Simulation summary

Ba4Zn4N (space group #139); r²SCAN; bulk modulus 26 GPa
Zr2V4Zn3C3 (space group #15); r²SCAN; electrons per atom (filled shells, C 2p) 3.3; band centre from the Fermi level (filled shells, C 2p) -4.11 eV